B2 Ba1 O4 (R-3c)
functional: r2SCAN
electron Fröhlich parameter αe: 3.48
electron polaron binding energy: 165 meV
electron-polaron mass m_pol: 1.3 m_0
dimensionless Fröhlich hole–phonon coupling constant: 9.29
average energy of the polar longitudinal-optic modes: 45 meV

Ba1 Cu1 Er1 S3 (Cmcm)
functional: r2SCAN
electron Fröhlich parameter αe: 1.60
electron polaron binding energy: 49 meV
electron-polaron mass m_pol: 0.79 m_0
dimensionless Fröhlich hole–phonon coupling constant: 1.95
h⁺ polaron binding energy: 60 meV
polaronic hole mass: 1.2 m_0

LiMo2O5(AsO4) (Pmmn)
functional: r2SCAN
electron Fröhlich parameter αe: 4.42
electron polaron binding energy: 309 meV
average energy of the polar longitudinal-optic modes: 65 meV

ordered Ga0.25Al1.75O3 (R-3)
functional: r2SCAN
electron Fröhlich parameter αe: 1.67
electron polaron binding energy: 174 meV
electron-polaron mass m_pol: 0.59 m_0
average energy of the polar longitudinal-optic modes: 102 meV

Bi1 O6 Sc1 Zn2 (R3)
functional: r2SCAN
electron Fröhlich parameter αe: 1.37
electron polaron binding energy: 87 meV
electron-polaron mass m_pol: 0.47 m_0
dimensionless Fröhlich hole–phonon coupling constant: 4.74
h⁺ polaron binding energy: 317 meV
polaronic hole mass: 17 m_0

Mo1 O7 Se1 Zn2 (P21)
functional: r2SCAN
electron Fröhlich parameter αe: 4.87
electron polaron binding energy: 254 meV
dimensionless Fröhlich hole–phonon coupling constant: 6.71
average energy of the polar longitudinal-optic modes: 49 meV

PrBO3 (Pnma)
functional: r2SCAN
electron Fröhlich parameter αe: 4.60
electron polaron binding energy: 283 meV
dimensionless Fröhlich hole–phonon coupling constant: 4.26
h⁺ polaron binding energy: 254 meV
average energy of the polar longitudinal-optic modes: 57 meV

K3 Nb1 Se4 (Pnma)
functional: r2SCAN+rVV10 and r2SCAN
electron Fröhlich parameter αe: 5.91
dimensionless Fröhlich hole–phonon coupling constant: 4.20
h⁺ polaron binding energy: 73 meV
polaronic hole mass: 4.5 m_0
average energy of the polar longitudinal-optic modes: 16 meV

O5 Sr1 Ti2 (C2)
functional: r2SCAN
electron Fröhlich parameter αe: 3.01
electron polaron binding energy: 207 meV
electron-polaron mass m_pol: 2.1 m_0
average energy of the polar longitudinal-optic modes: 67 meV

As1 Sb1 Sr2 Zn1 (Cmc21)
functional: r2SCAN+rVV10 and r2SCAN
electron Fröhlich parameter αe: 1.02
electron polaron binding energy: 21 meV
electron-polaron mass m_pol: 0.68 m_0
dimensionless Fröhlich hole–phonon coupling constant: 0.703
h⁺ polaron binding energy: 14 meV
polaronic hole mass: 0.25 m_0

Ba1 Cu1 Dy1 Te3 (Cmcm)
functional: r2SCAN+rVV10 and r2SCAN
electron Fröhlich parameter αe: 1.25
electron polaron binding energy: 21 meV
electron-polaron mass m_pol: 0.62 m_0
dimensionless Fröhlich hole–phonon coupling constant: 1.10
h⁺ polaron binding energy: 19 meV
polaronic hole mass: 0.45 m_0

Bi1 Ca2 O6 Sb1 (R3)
functional: r2SCAN
electron Fröhlich parameter αe: 2.11
electron polaron binding energy: 137 meV
electron-polaron mass m_pol: 1.0 m_0
dimensionless Fröhlich hole–phonon coupling constant: 4.08
h⁺ polaron binding energy: 273 meV

corundum-type Mg4Nb2O9
functional: r2SCAN
electron Fröhlich parameter αe: 3.06
electron polaron binding energy: 271 meV
average energy of the polar longitudinal-optic modes: 85 meV

BaB2Se4 (Cccm)
functional: r2SCAN+rVV10 and r2SCAN
electron Fröhlich parameter αe: 1.33
electron polaron binding energy: 33 meV
electron-polaron mass m_pol: 0.68 m_0
dimensionless Fröhlich hole–phonon coupling constant: 1.59
h⁺ polaron binding energy: 39 meV

Bi1 Ga1 Te1 (Cm)
functional: r2SCAN+rVV10 and r2SCAN
electron Fröhlich parameter αe: 0.169
electron polaron binding energy: 3.4 meV
electron-polaron mass m_pol: 0.18 m_0
dimensionless Fröhlich hole–phonon coupling constant: 0.301
h⁺ polaron binding energy: 6.3 meV
polaronic hole mass: 0.53 m_0

AgBi4F13 (I-4)
functional: r2SCAN
electron Fröhlich parameter αe: 10.1
average energy of the polar longitudinal-optic modes: 45 meV

Pb2 S4 Si1 (P21/c)
functional: r2SCAN
electron Fröhlich parameter αe: 2.70
electron polaron binding energy: 55 meV
electron-polaron mass m_pol: 1.2 m_0
dimensionless Fröhlich hole–phonon coupling constant: 5.07
h⁺ polaron binding energy: 108 meV
average energy of the polar longitudinal-optic modes: 20 meV

O5 Pd1 Se2 (C2/c)
functional: r2SCAN+rVV10 and r2SCAN
electron Fröhlich parameter αe: 2.66
electron polaron binding energy: 138 meV
dimensionless Fröhlich hole–phonon coupling constant: 2.99
h⁺ polaron binding energy: 157 meV

luzonite-type In0.25Ga0.75As
functional: r2SCAN+rVV10 and r2SCAN
electron Fröhlich parameter αe: 0.055
electron polaron binding energy: 1.8 meV
electron-polaron mass m_pol: 0.043 m_0
dimensionless Fröhlich hole–phonon coupling constant: 0.169
h⁺ polaron binding energy: 5.6 meV
polaronic hole mass: 0.45 m_0

weberite-type Na2Te2O7
functional: r2SCAN
electron Fröhlich parameter αe: 2.01
electron polaron binding energy: 130 meV
electron-polaron mass m_pol: 0.66 m_0
average energy of the polar longitudinal-optic modes: 63 meV

B5 H2 In1 O10 (C2)
functional: r2SCAN
electron Fröhlich parameter αe: 2.77
electron polaron binding energy: 335 meV
electron-polaron mass m_pol: 2.3 m_0
dimensionless Fröhlich hole–phonon coupling constant: 7.17
average energy of the polar longitudinal-optic modes: 116 meV

Cs1 S2 Tb1 (R-3m)
functional: r2SCAN+rVV10 and r2SCAN
electron Fröhlich parameter αe: 1.87
electron polaron binding energy: 63 meV
electron-polaron mass m_pol: 0.70 m_0
dimensionless Fröhlich hole–phonon coupling constant: 2.42
h⁺ polaron binding energy: 82 meV
polaronic hole mass: 1.4 m_0

Ba1 O24 P6 Sn4 (R-3)
functional: r2SCAN
electron Fröhlich parameter αe: 2.67
electron polaron binding energy: 165 meV
electron-polaron mass m_pol: 0.94 m_0
average energy of the polar longitudinal-optic modes: 60 meV

B1 Mg3 N3 (P63/m)
functional: r2SCAN
electron Fröhlich parameter αe: 0.974
electron polaron binding energy: 78 meV
electron-polaron mass m_pol: 0.40 m_0
dimensionless Fröhlich hole–phonon coupling constant: 2.39
h⁺ polaron binding energy: 197 meV
polaronic hole mass: 3.3 m_0